r²SCAN0 run on monoclinic In2Ge2O7, ε_biax = +1% in the (001) plane finished: computed band gap E_g = 4.92 eV; vs measured: unstrained In2Ge2O7 (C2/m): band gap 4.43 eV
HSE06 run on Mo4Ta5 [P-3m1, no. 164], Nb-on-Ta substitution (site 3 of 3), 1-in-20 replacement (remark: doubtful: it includes the strain energy of another functional's geometry) finished: energy of substitution = 0.05 eV
r²SCAN shifted to the HSE06 gap run on Ag2B4O7 [P-1, no. 2] finished: refractive index in the long-wavelength limit = 1.75, electronic contribution to the dielectric constant = 3.05, refractive index at a wavelength of 589 nm = 1.77, birefringence in the long-wavelength limit = 0.025, 589 nm birefringence = 0.026, Abbe coefficient = 49
AM05 run on Ba2SbBr [P4/mmm, no. 123] finished: elastic stiffness constant C33 = 94.87 GPa, elastic stiffness constant C44 = 8.75 GPa, ν (Hill average) = 0.260, longitudinal sound velocity v_l (polycrystalline) = 3.203 km s⁻¹, v_t (polycrystal) = 1.823 km s⁻¹, Debye temperature from elastic wave velocities = 175.5 K